First-principles data

Pt<sub>2</sub>Pd<sub>7</sub>Ba<sub>3</sub> (#166) was studied in r2SCAN, where its Re(ε) at 633 nm equals 3.0 and its absorptive part ε<sub>2</sub> of the complex permittivity for 633 nm light equals 21.